Simulation summary

Cu$_{2}$HgSiTe$_{3}$S (space group Cm, no. 8), H in an interstitial position by r2SCAN+rVV10 with HSE06 band edges => transition level ε(+/-) measured from the VBM 0.45 eV, transition level ε(+/-) measured down from the CBM 0.34 eV